Calculated properties

[PBEsol+DMFT] Zr4NbGa3 in I4/mmm: electronic heat capacity coefficient = 6.848 mJ/(mol K²)
[PBEsol+DMFT] SrPdP in I41md: electronic heat capacity coefficient = 2.931 mJ/(mol K²)
[PBEsol+DMFT] BaRu2GeAs in I4mm: electronic heat capacity coefficient = 5.615 mJ/(mol K²)
[PBEsol+DMFT] TiPtPd2 in P4/mmm: electronic heat capacity coefficient = 2.468 mJ/(mol K²)